Calculated properties

r2SCAN run on TiGa2Sn2 (P4/mmm) finished: volume of the unit cell = 106.2 Å³, number of formula units Z = 1
HSEsol run on MgHg2ZnSe4 (P-42m) finished: volume of the unit cell = 208.9 Å³, number of formula units Z = 1
vdW-DF3-opt1 run on Ag3Pd (Pm-3m) finished: volume of the unit cell (4 atoms) = 65.27 Å³
AM05 run on corderoite (Hg3S2Cl2) finished: volume of the unit cell (Z = 4) = 741.5 Å³